Compound; Space group; System; Functional; Remark; Result
Sr₂LaAg₆; P6/mmm; -; r2SCAN; metallic, and in good metals electrons carry most of the heat; "ratio of bulk modulus to shear modulus 2.83; longitudinal sound velocity 3.21 km/s; transverse elastic wave velocity vt 1.57 km/s; average acoustic velocity 1.77 km/s; θD 178 K; amorphous limit of the lattice thermal conductivity 0.40 W/(m K)"
SrRuPdSn₂; P4/nmm; -; r2SCAN; -; "shear modulus of elasticity 29.1 GPa; elastic modulus 78.5 GPa; ν 0.35; volumetric mass density 7.73 g/cm^3; B 86.9 GPa; universal anisotropy factor AU 0.28"
NiAu₂ZrO₄; Pm; -; r2SCAN+U; the magnetic order is undecided; "largest site-resolved magnetic moment 1.64 μB; saturation magnetisation μ_0M_s 0.17 T; spin polarization ratio at the Fermi energy (absolute value) 47 %; energy by which FM order is favored over the best competing order 0.0 meV per magnetic atom"
corundum (alumina); -; hydrogen–germanium complex (Hᵢ–Ge_Al); HSE06; some electrons of Ge_Al(-3) may be the host's own; pairing energy for Fermi level at the conduction band minimum (positive = bound) 0.15 eV
Mg2NiAg; P4/mmm; -; r2SCAN; -; "size of the Ni NMR quadrupolar coupling CQ 3.13 MHz; highest pure quadrupole resonance frequency of nickel 1.56 MHz; electric field gradient Vzz at Ag 3.32 ×10²¹ V/m²; EFG asymmetry parameter η at the Ag site 0.00"
NdMnB₄(100) surface; Pbam; B (out of NdMnB) termination above B, NdMn (out of NdMnB) and B; r2SCAN; -; E_vac − EF 4.02 eV
Ag₃MnCr₂Se₆; C2/m; -; r2SCAN; -; 46 component of the elastic stiffness tensor in Voigt notation 5.2 GPa
K₂Dy₄Cu₄Se₉(001) surface; C2/m; -; r2SCAN; -; surface energy σ 0.41 J m⁻²
ZnO(0001)/Re interface; -; -; r2SCAN with HSE06 band edges; this method failed its lab check; "Schottky barrier to the conduction band -1.08 eV; Schottky barrier to the valence band 3.58 eV"
Mn₂HgSn; P4/mmm; -; r2SCAN+rVV10; -; net magnetization 0.00 μB per atom
VTa₂Nb₂; C2/m; -; PET-OMAD-S (machine-learned potential); -; frequency of the lowest Γ-point optical mode (negative values denote imaginary frequencies) 76.57 cm^-1
CsAuCl4; C2/c; (001) surface, ending in half a plane of Cs over Cl, from the bulk band edges; HSE06; -; surface electron affinity 4.10 eV